Formula; Symmetry; Case; Functional; Remark; Result
antifluorite dimagnesium carbide; -; Sc incorporated on the Mg sublattice, under the most favorable growth conditions for the defect; r²SCAN with HSE06 band edges; -; "formation energy in the +1 charge state with the Fermi level at the valence band maximum -0.84 eV; formation energy in the 0 charge state with the Fermi level at the valence band maximum 0.54 eV"
Ag1 In2 Sb1 Te2; Cmc2_1, no. 36; -; r²SCAN+rVV10; -; bulk modulus K 40 GPa
Ba8Bi4O17; I4mm; -; r²SCAN; -; "mean Ba Bader volume 25.5 Å3; mean Bi Bader volume 14.4 Å3; mean O Bader volume 16.2 Å3"
In2 Se4 Sr1; Fddd, no. 70; Li incorporated on the Sr sublattice, 16f (0.12, 0.37, 0.12); r²SCAN+rVV10 with HSE06 band edges; further charges may be stable; photoluminescence linewidth at room temperature for recombination of a conduction-band electron with the defect in charge state 0 0.34 eV